Computed values

We ran r²SCAN+rVV10 on Cu2Pd3Se4 [P21/c] and found that its total spin moment per formula unit is 0.00 μB.
When CrFe4Ta5 [P4/mmm] is calculated with r2SCAN, the total magnetic moment is 3.11 μB per formula unit.
We ran LDA on Fe3Ga2Ni3 [Fmmm] (remark: another spin order may be lower) and found that its total spin moment per formula unit is 7.91 μB.
We ran r²SCAN+rVV10 on BrIN2Sr4 [R-3m] and found that its magnetic moment per formula unit is 0.00 μB.
When Ti2MoCr [Fm-3m] is calculated with LAK (remark: not the ground state), the net magnetic moment is 3.49 μB per formula unit.
We ran HSE06 on ErFe2Si2 [I4/mmm] and found that its magnetic moment per formula unit is 5.02 μB.
When CrIn3O6 [Ia-3] is calculated with r²SCAN+U+rVV10, the net moment per formula unit is 0.00 μB.
When CCaCoO4 [Ccc2] is calculated with r2SCAN, the net moment per formula unit is 0.00 μB.
When MnAgCuAl [F-43m] is calculated with mBEEF (remark: another spin order may be lower), the total spin moment is 3.93 μB per formula unit.
When SbSe3V [Pnma] is calculated with r²SCAN+rVV10, the total spin moment is 2.0 μB/formula unit.
When TaVZr2 [R-3m] is calculated with r2SCAN (remark: not the ground state), the total magnetic moment is 0.05 μB/formula unit.
When monoclinic Pt3Si is calculated with PBEsol, the net magnetic moment is 0.00 μB per formula unit.
When full-Heusler MnNi2Sn is calculated with PBEsol, the total magnetic moment per formula unit is 3.99 μB.
When HgI2 [Cmce] is calculated with HSE06+D3, the total spin moment is 0.00 μB/formula unit.
When Ti2CrIr2AuAl2 [P-4m2] is calculated with r2SCAN, the total spin moment is 1.05 μB/formula unit.
When Mn5Al6 [Immm] is calculated with r2SCAN, the net moment per formula unit is 14.17 μB.
We ran r²SCAN+rVV10 on I10PdSc6 [P-1] and found that its total spin moment is 0.00 μB per formula unit.
We ran r²SCAN+rVV10 on GaInMgSe4 [I-4] and found that its magnetic moment is 0.00 μB per formula unit.
We ran PBEsol on AgCoCs2F6 [Fm-3m] (remark: other calculations of this phase find no net moment) and found that its total magnetic moment is 3.54 μB/formula unit.
When IrMg3O5 [C2/m] is calculated with r2SCAN, the total magnetic moment is 0.00 μB per formula unit.
We ran r²SCAN+U on Ag2F6Mn [P42/mnm] and found that its total magnetic moment is 3.00 μB/formula unit.
When Fe3GaRh4 [P4/mmm] is calculated with r2SCAN, the total magnetic moment is 13.18 μB per formula unit.
When In3La8 [C2/m] is calculated with r2SCAN, the total spin moment per formula unit is 0.00 μB.
When Co2MnTl3 [P4/mmm] is calculated with HSEsol (remark: another spin order may be lower), the total magnetic moment per formula unit is 8.65 μB.